{"formula": "Bi12GaO20", "sg": "I23", "xc": "r2SCAN meta-GGA", "cell volume V (66 atoms) [Å³]": 1039}
{"formula": "monoclinic TiTeSe", "sg": "C2/m", "xc": "r²SCAN+D4", "unit cell volume (12 atoms) [Å³]": 302.2}
{"formula": "tetragonal Al6Cu2Pt3Ru", "sg": "I4mm", "xc": "HISS", "cell volume (24 atoms) [Å³]": 327.0}
{"formula": "thiogallate-type Al2CdS4", "xc": "SevenNet-0 (machine-learned potential)", "unit cell volume [Å³]": 327.1, "number of formula units Z": 2}
{"formula": "Ga-III", "sg": "I4/mmm", "xc": "r²SCAN+D3(BJ)", "unit cell volume (2 atoms) [Å³]": 34.89}
{"formula": "cubic IrWZrHf", "sg": "F-43m", "xc": "PET-MAD-S 1.6 (machine-learned potential)", "unit cell volume [Å³]": 286.3, "number of atoms in the cell": 16}
{"formula": "monoclinic Cu2MgSiTe3Se", "sg": "Cm", "xc": "r2SCAN meta-GGA", "cell volume V [Å³]": 419.7, "number of formula units Z": 2}
{"formula": "monoclinic Hg3Zn2STe4", "sg": "Cm", "xc": "MACE-MPA-0 (machine-learned potential)", "conventional cell volume (20 atoms) [Å³]": 636.2}
{"formula": "tetragonal TiSiO4", "sg": "I-4m2", "xc": "rigid-ion Morse (force field)", "volume of the conventional unit cell (12 atoms) [Å³]": 240.3}
{"formula": "tetragonal Fe2WTa3", "sg": "P4/mmm", "xc": "MACE-MPA-0 (machine-learned potential)", "unit-cell volume [Å³]": 92.22, "number of atoms in the cell": 6}
{"formula": "Y2AuAg3", "sg": "P4mm", "xc": "r2SCAN meta-GGA", "unit cell volume (6 atoms) [Å³]": 126.8}
{"formula": "tetragonal MoThBa2O6", "sg": "I4/m", "xc": "r2SCAN meta-GGA", "unit cell volume (Z = 2) [Å³]": 317.6}
{"formula": "Ti2Pt3Zn2", "sg": "R-3m", "xc": "r2SCAN meta-GGA", "volume of the conventional unit cell (hexagonal axes) [Å³]": 338.1, "number of formula units Z": 3}
{"formula": "double perovskite TaLa2NaO6", "xc": "rev-vdW-DF2", "unit cell volume (20 atoms) [Å³]": 277.7}
{"formula": "tetragonal Ni2PaDyB8", "sg": "I4/mmm", "xc": "r2SCAN meta-GGA", "cell volume [Å³]": 478.6, "number of formula units Z": 4, "volume per atom [Å³]": 9.970}
{"formula": "thortveitite-type Mg2As2O7", "xc": "PET-OMat-S (machine-learned potential)", "unit cell volume [Å³]": 271.0, "number of formula units Z": 2}